Calculations on Cu4Au5In intermetallic in P4/mmm with r²SCAN yield an electronic DOS at the Fermi energy of 0.28 per eV per atom.
Calculations on ZrCu3Al2 in P6/mmm with r²SCAN yield an electronic DOS at the Fermi energy of 0.47 per eV per atom.
With r²SCAN, we obtain for NbIr4Al5 intermetallic in P4/mmm an electronic DOS at the Fermi energy of 0.20 per eV per atom.
With r²SCAN, we obtain for Sr2Ga3Al4Ge (strontium gallium aluminum germanide) in P-4m2 an electronic DOS at the Fermi energy of 0.21 per eV per atom.